Simulation summary

| Formula | Symmetry | Method | Result |
|---|---|---|---|
| Ti₄HfN₅ | Immm, No. 71 | DFT-PBEsol | volume of the conventional unit cell 195.4 Å³; number of atoms in the cell 20 |
| PdF4 | I41md | DFT (r2SCAN) | volume of the conventional unit cell 252.2 Å³; number of formula units Z 4; volume per atom 12.61 Å³ |
| CdCs₃Br₅ | I4/mcm, No. 140 | SevenNet-0 (machine-learned potential) | volume of the conventional unit cell (36 atoms) 1574 Å³ |
| Au₄AgSr₂Sb₃ | P4̄m2, No. 115 | vdW-DF-cx | volume of the conventional unit cell (10 atoms) 243.4 Å³; volume per atom 24.34 Å³ |
| Sm8Bi | I4/mmm | r2SCAN+rVV10 | volume of the conventional unit cell (18 atoms) 582.7 Å³ |
| Sc₂Ba₃As₂O₅ | C2/m, No. 12 | DFT (r2SCAN) | volume of the conventional unit cell 934.1 Å³; number of formula units Z 4 |
| TaWMoN3 | R3 | DFT (r2SCAN) | volume of the conventional unit cell (hexagonal axes) 186.2 Å³; number of formula units Z 3 |
| Bi₂CaSrF₁₀ | C2, No. 5 | PET-MAD-S 1.6+D3(BJ) (machine-learned potential) | volume of the conventional unit cell 383.8 Å³; number of formula units Z 2 |
| Nb₈Sr₁₅BaO₂₄N₈ | Cm, No. 8 | DFT (r2SCAN) | volume of the conventional unit cell 1669 Å³; number of formula units Z 2 |
| PtPd₃Co₂ | C2/m, No. 12 | DFT (r2SCAN) | volume of the conventional unit cell (Z = 4) 332.6 Å³ |
| YAsO2S | P3m1 | DFT (LDA) | volume of the conventional unit cell (Z = 1) 72.95 Å³ |
| RuMoVTi | F4̄3m, No. 216 | DFT (LDA) | volume of the conventional unit cell 220.5 Å³; number of formula units Z 4 |
| Ni₅SbTe₂ | I4/mmm, No. 139 | r2SCAN+rVV10 | volume of the conventional unit cell 270.2 Å³; number of formula units Z 2; volume per atom 16.89 Å³ |
| Nb₅TaN₆ | Imm2, No. 44 | SevenNet-0 (machine-learned potential) | volume of the conventional unit cell (Z = 2) 265.6 Å³ |
| C6H4CuN6O2 | P21/m | r2SCAN+rVV10 | volume of the conventional unit cell 435.5 Å³; number of formula units Z 2 |
| InPSe₂S₂ | C2/m, No. 12 | r2SCAN+rVV10 | volume of the conventional unit cell 591.6 Å³; number of formula units Z 4 |
| SnPb₂SSe₂ | P3̄m1, No. 164 | mBEEF | volume of the conventional unit cell 167.1 Å³; number of atoms in the cell 6 |
| LuSi₂TaO₈ | I4̄, No. 82 | r2SCAN+rVV10 | volume of the conventional unit cell 232.5 Å³; number of formula units Z 2 |
| Cr3RhIr2 | Imma | DFT (r2SCAN) | volume of the conventional unit cell 326.9 Å³; number of formula units Z 4; volume per atom 13.62 Å³ |
| SrCa2C3O | Pnma | DFT (r2SCAN) | volume of the conventional unit cell 437.6 Å³; number of formula units Z 4; volume per atom 15.63 Å³ |
| Ga₂NiCe | Cmmm, No. 65 | BEEF-vdW | volume of the conventional unit cell (Z = 4) 312.8 Å³ |
| V6GaPd | Pm-3 | DFT-PBEsol | volume of the conventional unit cell 106.3 Å³; number of atoms in the cell 8; volume per atom 13.29 Å³ |
| SnAl₂MgAs₄ | I4̄, No. 82 | DFT (r2SCAN) | volume of the conventional unit cell 400.8 Å³; number of formula units Z 2; volume per atom 25.05 Å³ |
| AlRu₃Ta₂ | P4/mmm, No. 123 | SevenNet-l3i5 (machine-learned potential) | volume of the conventional unit cell (6 atoms) 91.48 Å³ |